GaAs0.8125Sb0.1875/In0.1875Ga0.8125As0.75Sb0.25 on GaAs(001) | HSE06 + spin-orbit coupling | barrier height for electrons going from GaAs0.8125Sb0.1875 to In0.1875Ga0.8125As0.75Sb0.25 -0.103 eV | barrier height for holes going from GaAs0.8125Sb0.1875 to In0.1875Ga0.8125As0.75Sb0.25 -0.161 eV | calculated Eg(GaAs0.8125Sb0.1875) 0.989 eV | calculated Eg(In0.1875Ga0.8125As0.75Sb0.25) 0.726 eV
bismuth scandate–silver tantalate heterointerface, (001) orientation, at the in-plane lattice constant of BiScO3 | a dielectric-dependent hybrid + spin-orbit coupling (remark: this method failed a lab check: barrier for electrons) | barrier height for electrons going from BiScO3 to AgTaO3 -0.310 eV
In0.9375Al0.0625As0.5P0.5–InGaP (87.5% In) heterointerface, (001) orientation, at the in-plane lattice constant of InP | HSE06 + spin-orbit coupling | barrier height for electrons going from In0.9375Al0.0625As0.5P0.5 to In0.875Ga0.125P 0.153 eV | barrier height for holes going from In0.9375Al0.0625As0.5P0.5 to In0.875Ga0.125P 0.220 eV | calculated Eg(In0.9375Al0.0625As0.5P0.5) 0.972 eV | calculated Eg(In0.875Ga0.125P) 1.345 eV
AlAsSb (12.5% Sb)–gallium arsenide heterointerface, (110) orientation, at the in-plane lattice constant of GaAs | HSE06 + spin-orbit coupling | barrier height for electrons going from AlAs0.875Sb0.125 to GaAs -0.026 eV | barrier height for holes going from AlAs0.875Sb0.125 to GaAs -0.268 eV | calculated Eg(AlAs0.875Sb0.125) 1.599 eV | calculated Eg(GaAs) 1.304 eV
Sr0.5Pb0.5TiO3–Ba0.5Pb0.5TiO3 heterointerface, (001) orientation, at the in-plane lattice constant of Ba0.5Pb0.5TiO3 | a dielectric-dependent hybrid + spin-orbit coupling (remark: this method failed a lab check: barrier for electrons) | barrier height for electrons going from Sr0.5Pb0.5TiO3 to Ba0.5Pb0.5TiO3 -0.182 eV
InAlAs (81.25% In)–GaAsSb (75% Sb) heterointerface, (001) orientation, at the in-plane lattice constant of InP | HSE06 + spin-orbit coupling | barrier height for electrons going from In0.8125Al0.1875As to GaAs0.25Sb0.75 0.537 eV | barrier height for holes going from In0.8125Al0.1875As to GaAs0.25Sb0.75 -0.654 eV | calculated Eg(In0.8125Al0.1875As) 0.751 eV | calculated Eg(GaAs0.25Sb0.75) 0.634 eV
β-Al0.25Ga1.75O3/β-Al0.75Ga1.25O3 on β-Al0.25Ga1.75O3(−201) | a dielectric-dependent hybrid + spin-orbit coupling | barrier height for electrons going from β-Al0.25Ga1.75O3 to β-Al0.75Ga1.25O3 0.407 eV | calculated Eg(β-Al0.25Ga1.75O3) 5.31 eV | calculated Eg(β-Al0.75Ga1.25O3) 5.82 eV
GaAsSb (62.5% Sb)–Al0.4375Ga0.5625As0.5Sb0.5 heterointerface, (001) orientation, at the in-plane lattice constant of InP | HSE06 + spin-orbit coupling | barrier height for electrons going from GaAs0.375Sb0.625 to Al0.4375Ga0.5625As0.5Sb0.5 0.345 eV | barrier height for holes going from GaAs0.375Sb0.625 to Al0.4375Ga0.5625As0.5Sb0.5 0.350 eV | calculated Eg(GaAs0.375Sb0.625) 0.648 eV | calculated Eg(Al0.4375Ga0.5625As0.5Sb0.5) 1.34 eV
CdS0.3125Se0.4375Te0.25/Zn0.3125Mg0.6875Se0.4375Te0.5625 on GaSb(001) | HSE06 + spin-orbit coupling | barrier height for electrons going from CdS0.3125Se0.4375Te0.25 to Zn0.3125Mg0.6875Se0.4375Te0.5625 1.075 eV | barrier height for holes going from CdS0.3125Se0.4375Te0.25 to Zn0.3125Mg0.6875Se0.4375Te0.5625 0.169 eV | calculated Eg(CdS0.3125Se0.4375Te0.25) 1.248 eV | calculated Eg(Zn0.3125Mg0.6875Se0.4375Te0.5625) 2.491 eV
InGaAs (37.5% In)–In0.75Ga0.25As0.875P0.125 heterointerface, (001) orientation, at the in-plane lattice constant of InP | HSE06 + spin-orbit coupling | barrier height for electrons going from In0.375Ga0.625As to In0.75Ga0.25As0.875P0.125 -0.073 eV | barrier height for holes going from In0.375Ga0.625As to In0.75Ga0.25As0.875P0.125 0.037 eV | calculated Eg(In0.375Ga0.625As) 0.602 eV | calculated Eg(In0.75Ga0.25As0.875P0.125) 0.565 eV
InAlAs (75% In)–InAlAs (18.75% In) heterointerface, (001) orientation, at the in-plane lattice constant of InP | HSE06 + spin-orbit coupling | barrier height for electrons going from In0.75Al0.25As to In0.1875Al0.8125As 0.601 eV | barrier height for holes going from In0.75Al0.25As to In0.1875Al0.8125As 0.274 eV | calculated Eg(In0.75Al0.25As) 0.878 eV | calculated Eg(In0.1875Al0.8125As) 1.753 eV
GaSb/In0.9375Al0.0625As0.5Sb0.5 on InAs(001) | HSE06 + spin-orbit coupling | barrier height for electrons going from GaSb to In0.9375Al0.0625As0.5Sb0.5 -0.577 eV | barrier height for holes going from GaSb to In0.9375Al0.0625As0.5Sb0.5 0.161 eV | calculated Eg(GaSb) 0.610 eV | calculated Eg(In0.9375Al0.0625As0.5Sb0.5) 0.195 eV
In0.9375Ga0.0625As0.125P0.875–indium phosphide heterointerface, (001) orientation, at the in-plane lattice constant of InP | HSE06 + spin-orbit coupling | barrier height for electrons going from In0.9375Ga0.0625As0.125P0.875 to InP 0.054 eV | barrier height for holes going from In0.9375Ga0.0625As0.125P0.875 to InP 0.084 eV | calculated Eg(In0.9375Ga0.0625As0.125P0.875) 1.246 eV | calculated Eg(InP) 1.384 eV
In0.25Al0.75As0.375Sb0.625/In0.875Al0.125As on InP(001) | HSE06 + spin-orbit coupling | barrier height for electrons going from In0.25Al0.75As0.375Sb0.625 to In0.875Al0.125As -0.987 eV | calculated Eg(In0.25Al0.75As0.375Sb0.625) 1.270 eV | calculated Eg(In0.875Al0.125As) 0.600 eV
GaAsSb (31.25% Sb)–AlAsSb (37.5% Sb) heterointerface, (110) orientation, at the in-plane lattice constant of AlAs0.625Sb0.375 | HSE06 + spin-orbit coupling | barrier height for electrons going from GaAs0.6875Sb0.3125 to AlAs0.625Sb0.375 0.477 eV | barrier height for holes going from GaAs0.6875Sb0.3125 to AlAs0.625Sb0.375 0.444 eV | calculated Eg(GaAs0.6875Sb0.3125) 0.645 eV | calculated Eg(AlAs0.625Sb0.375) 1.566 eV
In0.1875Al0.8125As/Al0.1875Ga0.8125As0.8125Sb0.1875 on GaAs(001) | HSE06 + spin-orbit coupling | barrier height for electrons going from In0.1875Al0.8125As to Al0.1875Ga0.8125As0.8125Sb0.1875 0.0265 eV | barrier height for holes going from In0.1875Al0.8125As to Al0.1875Ga0.8125As0.8125Sb0.1875 -0.606 eV | calculated Eg(In0.1875Al0.8125As) 1.85 eV | calculated Eg(Al0.1875Ga0.8125As0.8125Sb0.1875) 1.27 eV
calcium hafnate–K0.5Ag0.5SbO3 heterointerface, (001) orientation, at the in-plane lattice constant of SrTiO3 | a dielectric-dependent hybrid + spin-orbit coupling (remark: this method failed a lab check: barrier for electrons) | barrier height for electrons going from CaHfO3 to K0.5Ag0.5SbO3 -4.818 eV
Si/Si0.34375Ge0.65625 on Si0.5Ge0.5(001) | HSE06 + spin-orbit coupling | barrier height for electrons going from Si to Si0.34375Ge0.65625 0.548 eV | barrier height for holes going from Si to Si0.34375Ge0.65625 -0.430 eV | calculated Eg(Si) 0.793 eV | calculated Eg(Si0.34375Ge0.65625) 0.911 eV
Al0.875Ga0.125N/Al0.625Ga0.375N on AlN(0001) | HSE06 + spin-orbit coupling | barrier height for electrons going from Al0.875Ga0.125N to Al0.625Ga0.375N -0.386 eV | calculated Eg(Al0.875Ga0.125N) 5.327 eV | calculated Eg(Al0.625Ga0.375N) 4.692 eV
InGaP (25% In)–gallium arsenide heterointerface, (001) orientation, at the in-plane lattice constant of GaAs | HSE06 + spin-orbit coupling | barrier height for electrons going from In0.25Ga0.75P to GaAs -0.250 eV | barrier height for holes going from In0.25Ga0.75P to GaAs -0.365 eV | calculated Eg(In0.25Ga0.75P) 1.919 eV | calculated Eg(GaAs) 1.304 eV
β-Al1.5In0.5O3/β-AlGaO3 on β-Al1.5In0.5O3(001) | a dielectric-dependent hybrid + spin-orbit coupling | barrier height for electrons going from β-Al1.5In0.5O3 to β-AlGaO3 0.077 eV | calculated Eg(β-Al1.5In0.5O3) 6.105 eV | calculated Eg(β-AlGaO3) 6.037 eV
In0.8125Ga0.1875As0.3125P0.6875–In0.875Ga0.125As0.5P0.5 heterointerface, (001) orientation, at the in-plane lattice constant of InP | HSE06 + spin-orbit coupling | barrier height for electrons going from In0.8125Ga0.1875As0.3125P0.6875 to In0.875Ga0.125As0.5P0.5 -0.113 eV | barrier height for holes going from In0.8125Ga0.1875As0.3125P0.6875 to In0.875Ga0.125As0.5P0.5 -0.113 eV | calculated Eg(In0.8125Ga0.1875As0.3125P0.6875) 1.10 eV | calculated Eg(In0.875Ga0.125As0.5P0.5) 0.872 eV
AlPSb (56.25% Sb)–GaPSb (56.25% Sb) heterointerface, (001) orientation, at the in-plane lattice constant of In0.625Al0.375P | HSE06 + spin-orbit coupling | barrier height for electrons going from AlP0.4375Sb0.5625 to GaP0.4375Sb0.5625 0.305 eV | barrier height for holes going from AlP0.4375Sb0.5625 to GaP0.4375Sb0.5625 -0.391 eV | calculated Eg(AlP0.4375Sb0.5625) 1.259 eV | calculated Eg(GaP0.4375Sb0.5625) 1.173 eV
AlGaAs (81.25% Al)–AlAsP (18.75% P) heterointerface, (110) orientation, at the in-plane lattice constant of GaAs | HSE06 + spin-orbit coupling | barrier height for electrons going from Al0.8125Ga0.1875As to AlAs0.8125P0.1875 -0.167 eV | barrier height for holes going from Al0.8125Ga0.1875As to AlAs0.8125P0.1875 0.192 eV | calculated Eg(Al0.8125Ga0.1875As) 1.961 eV | calculated Eg(AlAs0.8125P0.1875) 1.986 eV
Hg0.375Zn0.375Cd0.25S0.125Se0.5625Te0.3125/CdSe on GaSb(001) | HSE06 + spin-orbit coupling | barrier height for electrons going from Hg0.375Zn0.375Cd0.25S0.125Se0.5625Te0.3125 to CdSe 0.158 eV | barrier height for holes going from Hg0.375Zn0.375Cd0.25S0.125Se0.5625Te0.3125 to CdSe 0.490 eV | calculated Eg(Hg0.375Zn0.375Cd0.25S0.125Se0.5625Te0.3125) 0.741 eV | calculated Eg(CdSe) 1.388 eV
Ge/Si0.25Ge0.75 on Si(001) | HSE06 + spin-orbit coupling | barrier height for electrons going from Ge to Si0.25Ge0.75 -0.117 eV | barrier height for holes going from Ge to Si0.25Ge0.75 0.270 eV | calculated Eg(Ge) 0.455 eV | calculated Eg(Si0.25Ge0.75) 0.608 eV
SiGe (87.5% Ge)–silicon heterointerface, (110) orientation, at the in-plane lattice constant of Ge | HSE06 + spin-orbit coupling | barrier height for electrons going from Si0.125Ge0.875 to Si -0.412 eV | barrier height for holes going from Si0.125Ge0.875 to Si 0.490 eV | calculated Eg(Si0.125Ge0.875) 0.767 eV | calculated Eg(Si) 0.845 eV
Si0.875Sn0.125/Ge on Si0.5Ge0.5(110) | HSE06 + spin-orbit coupling | barrier height for electrons going from Si0.875Sn0.125 to Ge 0.326 eV | barrier height for holes going from Si0.875Sn0.125 to Ge -0.549 eV | calculated Eg(Si0.875Sn0.125) 0.771 eV | calculated Eg(Ge) 0.548 eV
GaAs0.5625Sb0.4375/Zn0.6875Cd0.3125Se0.5625Te0.4375 on GaAs0.5625Sb0.4375(110) | HSE06 + spin-orbit coupling (remark: this method failed a lab check: barrier for electrons) | barrier height for electrons going from GaAs0.5625Sb0.4375 to Zn0.6875Cd0.3125Se0.5625Te0.4375 0.167 eV
silver tantalate–yttrium scandate heterointerface, (001) orientation, at the in-plane lattice constant of YScO3 | a dielectric-dependent hybrid + spin-orbit coupling (remark: this method failed a lab check: barrier for electrons) | barrier height for electrons going from AgTaO3 to YScO3 2.774 eV
bismuth scandate–Sr0.5Pb0.5Hf0.5Ti0.5O3 heterointerface, (001) orientation, at the in-plane lattice constant of Sr0.5Pb0.5Hf0.5Ti0.5O3 | a dielectric-dependent hybrid + spin-orbit coupling (remark: this method failed a lab check: barrier for electrons) | barrier height for electrons going from BiScO3 to Sr0.5Pb0.5Hf0.5Ti0.5O3 -0.067 eV
Al0.375Ga0.625As0.625P0.375–AlAsP (43.75% P) heterointerface, (001) orientation, at the in-plane lattice constant of GaAs | HSE06 + spin-orbit coupling | barrier height for electrons going from Al0.375Ga0.625As0.625P0.375 to AlAs0.5625P0.4375 -0.351 eV | barrier height for holes going from Al0.375Ga0.625As0.625P0.375 to AlAs0.5625P0.4375 0.386 eV | calculated Eg(Al0.375Ga0.625As0.625P0.375) 1.879 eV | calculated Eg(AlAs0.5625P0.4375) 1.914 eV